DFT results

## θ-Al2O3 (space group C2/m), Hf on Al's site next to Hf on Al's site
r2SCAN meta-GGA results
(2+/+) level relative to the valence band maximum: 3.86 eV
(+/0) level relative to the valence band maximum: 4.38 eV

## Ac1 La2 O8 Pu1 (space group #10)
r2SCAN meta-GGA results
300 K effective density of valence-band states NV: 9.7e+19 per cm³
spacing between the uppermost valence band and the next one of like spin: 0.17 eV
E_VBM − E_VBM(opposite spin): 0.06 eV